{"compound": "orthorhombic Ta2RuPt", "space_group": "Cmmm, orthorhombic", "system": "under uniaxial strain of -0.8% in the [001] direction", "method": "PBEsol+DMFT", "Sommerfeld coefficient [mJ/(mol K²)]": 4.948}
{"compound": "hexagonal Hf3Rh2NiGa3", "space_group": "P-62m, hexagonal", "method": "PBEsol+DMFT", "Sommerfeld coefficient [mJ/(mol K²)]": 14.499}
{"compound": "cubic TaNi2Al", "space_group": "Fm-3m, cubic", "method": "PBEsol+DMFT", "Sommerfeld coefficient [mJ/(mol K²)]": 5.504, "expt.": "Sommerfeld coefficient 10.008 mJ/(mol K²) (Heusler)"}
{"compound": "tetragonal CdPd5Zn2", "space_group": "I4/mmm, tetragonal", "method": "PBEsol+DMFT", "Sommerfeld coefficient [mJ/(mol K²)]": 4.392}
{"compound": "tetragonal HfTiSi", "space_group": "P4/nmm, tetragonal", "method": "PBEsol+DMFT", "Sommerfeld coefficient [mJ/(mol K²)]": 7.425}
{"compound": "monoclinic Ti2NbMoSe8", "space_group": "Cm, monoclinic", "method": "PBEsol+DMFT", "Sommerfeld coefficient [mJ/(mol K²)]": 33.20}
{"compound": "orthorhombic LaPdIn2", "space_group": "Cmcm, orthorhombic", "method": "PBEsol+DMFT", "Sommerfeld coefficient [mJ/(mol K²)]": 7.256}
{"compound": "orthorhombic Ca2NiPtGa", "space_group": "Imm2, orthorhombic", "method": "PBEsol+DMFT", "Sommerfeld coefficient [mJ/(mol K²)]": 5.415}